- La2Sb3Te (P-4m2): r²SCAN+rVV10 unit cell volume 185.9 Å³, number of formula units Z 1
- BePdSc (Pnma): DFT-r2SCAN unit cell volume (12 atoms) 181.0 Å³
- AlCu$_{3}$Co$_{4}$ (Cm): MACE-MPA-0 (machine-learned potential) unit cell volume 185.1 Å³, number of atoms in the cell 16
- LaY2BiTe2 (C2/m): DFT-PBEsol unit cell volume 365.3 Å³, number of atoms in the cell 12, volume per atom 30.44 Å³
- SnPbS$_{2}$ (Pmm2): DFT-PBE unit cell volume (4 atoms) 105.7 Å³
- HfBa$_{2}$Se$_{4}$ (I4/mmm): PET-OMAD-S+D3(BJ) (machine-learned potential) unit cell volume 408.1 Å³, number of atoms in the cell 14
- perovskite KZnF3 (Pm-3m): DFT-PBE unit cell volume 69.39 Å³, number of formula units Z 1, volume per atom 13.88 Å³
- BaLaFeRuO6 (P-421m): DFT-PBEsol unit cell volume 240.3 Å³, number of atoms in the cell 20, volume per atom 12.02 Å³
- Al$_{3}$GaO$_{6}$ (R-3): r²SCAN+rVV10 unit cell volume (hexagonal axes) 524.4 Å³, number of formula units Z 6
- B2 IrLu (Pm-3m): PET-MAD (a learned potential that was trained on r²SCAN), at its own relaxed structure and not DFT's unit cell volume (Z = 1) 36.94 Å³
- Co$_{2}$Fe$_{3}$ (Fmmm): DFT-PBEsol unit cell volume 217.1 Å³, number of formula units Z 4
- K2SrCr2O8 (R-3m): DFT-r2SCAN unit cell volume (hexagonal axes) 580.2 Å³, number of formula units Z 3
- CoMnS$_{2}$ (P-4m2): DFT (LDA) unit cell volume (4 atoms) 61.40 Å³, volume per atom 15.35 Å³
- ZnBaO$_{2}$ (P3$_{1}$21): DFT-HSE06 unit cell volume 201.9 Å³, number of atoms in the cell 12
- MoHfS$_{2}$Te$_{2}$ (P-6m2): DFT (LDA) unit cell volume (6 atoms) 131.4 Å³
- Cu (I4/mmm): optB88-vdW unit cell volume (2 atoms) 24.03 Å³
- CrNbHfN3 (Imm2): DFT-PBEsol unit cell volume (12 atoms) 122.9 Å³, volume per atom 10.24 Å³
- Ti$_{2}$NiCoCa$_{6}$O$_{12}$ (R32): DFT-PBEsol unit cell volume (hexagonal axes, 66 atoms) 768.2 Å³
- AlKSe$_{2}$ (I-42d): WC unit cell volume 451.2 Å³, number of formula units Z 4
- Pt$_{9}$Ca$_{3}$GeB$_{2}$ (P-3m1): DFT-r2SCAN unit cell volume 256.1 Å³, number of formula units Z 1
- chalcopyrite AgInS2 (I-42d): DFT-PBE unit cell volume 403.6 Å³, number of formula units Z 4
- IrLaSiC (P4/nmm): MACE-MPA-0 (machine-learned potential) unit cell volume 139.3 Å³, number of atoms in the cell 8, volume per atom 17.41 Å³
- GaInCdSiO$_{6}$ (R3): MACE-MPA-0 (machine-learned potential) unit cell volume (hexagonal axes, Z = 3) 332.2 Å³, volume per atom 11.07 Å³
- O3-CoNaO$_{2}$: DFT-PBE unit cell volume (hexagonal axes) 116.8 Å³, number of formula units Z 3
- HgTl$_{2}$SiSe$_{4}$ (I-42m): MACE-MPA-0 (machine-learned potential) unit cell volume 471.8 Å³, number of atoms in the cell 16
- ZnCr (P4/mmm): DFT-PBE unit cell volume 27.94 Å³, number of atoms in the cell 2, volume per atom 13.97 Å³
- Zn$_{17}$AgY (R3m): DFT-r2SCAN unit cell volume (hexagonal axes) 878.4 Å³, number of atoms in the cell 57
- HSF (P212121): r²SCAN+D3(BJ) (remark: doubtful: it relaxed to a cell whose proportions differ from the given one's by over 8%) unit cell volume 146.9 Å³, number of atoms in the cell 12, volume per atom 12.24 Å³
- Pd5GeSb (P63): r²SCAN+rVV10 unit cell volume 668.2 Å³, number of atoms in the cell 42, volume per atom 15.91 Å³
- A15-type V$_{3}$Ge: PET-OMat-S (machine-learned potential) unit cell volume (Z = 2) 108.1 Å³
- Rh$_{2}$PtO$_{4}$ (R-3m): r²SCAN+rVV10 unit cell volume (hexagonal axes) 241.1 Å³, number of atoms in the cell 21
- Br$_{3}$Cl$_{2}$F$_{3}$ (Cm): r²SCAN+rVV10 unit cell volume (Z = 2) 373.8 Å³, volume per atom 23.36 Å³